Q: What does r2SCAN+rVV10 with HSE06 band edges give for a bilayer with SnS on top of CdI2 (remark: this method failed a lab check: barrier for holes)?
A: The valence band offset Ev(bottom layer) − Ev(top layer) is -1.603 eV.

Task: estimate the r2SCAN+rVV10 with HSE06 band edges result for a bilayer with Mo0.75W0.25Se2 on top of HfS2 (remark: this method failed a lab check: barrier for holes).
Answer: valence band offset Ev(bottom layer) − Ev(top layer) -1.32 eV